Computed values

Q: What does DFT (r2SCAN) give for cubic HfFe intermetallic (Pm-3m, No. 221)?
A: The magnetic moment is 0.00 μB/formula unit.

Q: What does DFT (r2SCAN) give for MAX-phase Hf2SnN?
A: The magnetic moment is 0.00 μB/formula unit.

Task: estimate the r2SCAN+rVV10 result for monoclinic uranium zirconium selenide UZrSe4 (C2/m, No. 12).
Answer: net magnetic moment 2.00 μB/formula unit

Q: What does DFT (r2SCAN) give for cubic antiperovskite Ni3CuN?
A: The net magnetic moment per f.u. is 1.02 Bohr magnetons.

Task: estimate the DFT (r2SCAN) result for cubic FeAl intermetallic (Pm-3m, No. 221) (remark: other calculations of this phase find no net moment).
Answer: total spin moment per formula unit 0.79 μB

Q: What does DFT (r2SCAN) give for FeCoPt2Ni2 (P-6m2) (remark: another spin order may be lower)?
A: The total magnetic moment is 7.40 μB/formula unit.

Q: What does r2SCAN+U give for rhombohedral ZnCoTi(PO4)3 (R3c, No. 161)?
A: The total magnetic moment is 0.00 μB per formula unit.

Task: estimate the DFT (r2SCAN) result for tetragonal lutetium bismuth oxide Lu2BiO2 (I4/mmm, No. 139).
Answer: total spin moment 0.00 μB/formula unit

Q: What does DFT (r2SCAN) give for cubic PdAsP (P213, No. 198)?
A: The magnetic moment is 0.00 μB/formula unit.

Q: What does MS2 give for L12 FeNi3 (Pm-3m, No. 221)?
A: The total spin moment is 5.43 μB/formula unit.

Q: What does r2SCAN+rVV10 give for trigonal sodium barium lanthanum iodide NaBaLaI6 (P3, No. 143)?
A: The total magnetic moment is 0.00 μB per formula unit.

Q: What does r2SCAN+rVV10 give for trigonal Na3TaI2F6 (P-3, No. 147)?
A: The magnetic moment is 0.00 μB per formula unit.

Task: estimate the DFT (r2SCAN) result for monoclinic Y4GaAl intermetallic (C2/c, No. 15).
Answer: net magnetic moment per f.u. 1.9 Bohr magnetons

Q: What does DFT (r2SCAN) give for HfAuAl (F-43m)?
A: The net moment per formula unit is 0.00 μB.

Task: estimate the r2SCAN+rVV10 result for monoclinic Eu2Ge2Se5 (P21/c, No. 14).
Answer: net moment per formula unit 0.00 μB

Q: What does hybrid DFT (HSE06) give for orthorhombic LaTeI (Pmmn, No. 59)?
A: The total magnetic moment per formula unit is 0.00 μB.

Task: estimate the DFT (r2SCAN) result for Fe3Co2Ga (P4mm).
Answer: total magnetic moment 11.02 μB per formula unit

Task: estimate the hybrid DFT (HSE06) result for rhombohedral strontium gallium oxide Sr3Ga2O6 (R-3, No. 148).
Answer: net magnetic moment 0.00 μB per formula unit

Q: What does r2SCAN+rVV10 give for rhombohedral Ba2TeSe (R-3m, No. 166)?
A: The net magnetic moment per f.u. is 0.00 Bohr magnetons.

Task: estimate the r2SCAN+rVV10 result for rhombohedral Sr4Au7 intermetallic (R-3m, No. 166).
Answer: total magnetic moment 0.00 μB per formula unit

Q: What does DFT (r2SCAN) give for tetragonal magnesium phosphide MgP2 (I4122, No. 98)?
A: The net moment is 0.00 μB/formula unit.

Q: What does r2SCAN+rVV10 give for NaInS2 (P2/m)?
A: The total magnetic moment per formula unit is 0.00 μB.

Q: What does r2SCAN+rVV10 give for triclinic potassium indium telluride K3In2Te4 (P1, No. 1)?
A: The total spin moment per formula unit is 0.00 μB.

Q: What does DFT-PBEsol give for orthorhombic manganese iron boride MnFe3B4 (Pmm2, No. 25)?
A: The total magnetic moment is 5.11 μB per formula unit.

Q: What does r2SCAN+U+rVV10 give for triclinic WSe6ICl6 (P-1, No. 2)?
A: The total magnetic moment is 1.00 μB/formula unit.

Q: What does PBE+U give for orthorhombic silver thallium manganese fluoride Ag2Tl3MnF9 (Pmc21, No. 26) (remark: another spin order may be lower)?
A: The net magnetic moment per f.u. is 3.0 Bohr magnetons.

Q: What does hybrid DFT (HSE06) give for Ni5Co5Cu (Cm) (remark: another spin order may be lower)?
A: The total spin moment is 13.45 μB per formula unit.

Task: estimate the DFT-PBEsol result for trigonal tantalum platinum carbide Ta8Pt2C7 (P-3m1, No. 164).
Answer: total spin moment per formula unit 0.00 μB

Q: What does DFT (r2SCAN) give for orthorhombic Sc3SiB6 (Cmcm, No. 63)?
A: The magnetic moment is 0.00 μB per formula unit.

Q: What does r2SCAN+U+rVV10 give for monoclinic lithium iron chloride LiFeCl4 (P21/c, No. 14)?
A: The total spin moment per formula unit is 0.00 μB.

Task: estimate the DFT (r2SCAN) result for cubic copper nickel chromium selenide CuNiCr4Se8 (F-43m, No. 216).
Answer: net moment 9.32 μB/formula unit

Task: estimate the r2SCAN+rVV10 result for C6H18Cr2N12 (R-3) (remark: another spin order may be lower).
Answer: total magnetic moment 6.00 μB per formula unit